r²SCAN+U predicts that CoBPO$_{4}$(OH)$_{2}$ (space group P3$_{1}$21) has a B/G of 2.16, a v$_{l}$ of 7.14 km/s, a speed of sound (transverse waves) of 3.82 km/s, an average acoustic velocity of 4.27 km/s, a θ$_{D}$ of 604 K and a κ$_{L}$,min of 1.9 W/(m K). r²SCAN and r²SCAN+rVV10 predicts that SrLaSbTe (space group R3m) has an optical dielectric constant of 9.04, an ionic part of the relative permittivity of 8.45, a real part of the refractive index of 3.01, a n$_{max}$ − n$_{min}$ of 0.214, a reflectance R (hν < E$_{g}$) of 0.251 and an optical polarizability of 25.2 Å³ per formula unit. r²SCAN with spin–orbit coupling predicts that Y$_{2}$CH$_{2}$ (space group P$\bar{3}$m1) (remark: The undoped crystal's own electrons and holes change the coefficient by 10 μV/K or more up to 10²⁰ per cm³ at 300 K, up to 10²⁰ at 600 K and up to 10²⁰ at 900 K, and the second set's often at heavier doping and lower temperature too. Those values, of which some even have their sign reversed, hang on the overlap, and on giving electrons and holes the same relaxation time. r2SCAN can close a real gap. HSE06 gives these bands no gap) has a 300 K intrinsic carrier concentration of 2.1e+20 cm⁻³, a 600 K intrinsic carrier concentration of 2.4e+20 cm⁻³ and a 900 K intrinsic carrier concentration of 2.8e+20 cm⁻³. r²SCAN+rVV10 predicts that the (10-19) surface of CdTiSnS4Cl2 (space group P3m1) has a surface energy of 0.3 J/m².